Simulation summary

When Ni₂CuGa₃ in P3̄m1 (fixed Ni₂CuAl₃ cell) is calculated with PBEsol+DMFT, the Sommerfeld coefficient γ is 4.572 mJ/(mol K²).
We ran PBEsol+DMFT on HfNbGaC in Pm and found that its Sommerfeld coefficient γ is 3.916 mJ/(mol K²).
When TaNb₂WS₈ in P6̄m2 is calculated with PBEsol+DMFT, the Sommerfeld coefficient γ is 20.38 mJ/(mol K²).
We ran PBEsol+DMFT on NbWS₄ in R3̄m (1/1 SL) and found that its Sommerfeld coefficient γ is 9.012 mJ/(mol K²).
When VRhNiZn in P4mm is calculated with PBEsol+DMFT, the Sommerfeld coefficient γ is 11.816 mJ/(mol K²).
We ran PBEsol+DMFT on VS in Pnma and found that its Sommerfeld coefficient γ is 7.310 mJ/(mol K²).
When NbB in Pnma is calculated with PBEsol+DMFT, the Sommerfeld coefficient γ is 1.100 mJ/(mol K²). In the lab, NbB (Cmcm) shows a Sommerfeld coefficient of 1.55 mJ/(mol K²).
We ran PBEsol+DMFT on anti-CdI2-type Ti2O in P-3m1 (-3% uniaxial strain along [1-100], other dimensions held) and found that its Sommerfeld coefficient γ is 3.108 mJ/(mol K²).
We ran PBEsol+DMFT on CoRhAl₅ in R3m and found that its Sommerfeld coefficient γ is 15.526 mJ/(mol K²).
When CaCo2B2N in I4/mmm is calculated with PBEsol+DMFT, the Sommerfeld coefficient γ is 21.600 mJ/(mol K²).
We ran PBEsol+DMFT on Co₂B in I4/mcm (+0.8% biaxial strain parallel to (001)) and found that its Sommerfeld coefficient γ is 34.38 mJ/(mol K²). Experiment gives unstrained Co2B (I4/mcm) a Sommerfeld coefficient of 13.401 mJ/(mol K²).
We ran PBEsol+DMFT on Y3Pd2Mg in P4/mmm and found that its Sommerfeld coefficient γ is 10.188 mJ/(mol K²).
We ran PBEsol+DMFT on VMn₂Zn in P4/mmm and found that its Sommerfeld coefficient γ is 56.28 mJ/(mol K²).
We ran PBEsol+DMFT on Ti₂VS₃ in P6₃22 and found that its Sommerfeld coefficient γ is 11.178 mJ/(mol K²).
When InNbS3 in P21/m is calculated with PBEsol+DMFT, the Sommerfeld coefficient γ is 2.375 mJ/(mol K²).
We ran PBEsol+DMFT on ZrTa2Fe3 in P4/mmm (-1.2% biaxial strain in the (001) plane) and found that its Sommerfeld coefficient γ is 37.260 mJ/(mol K²).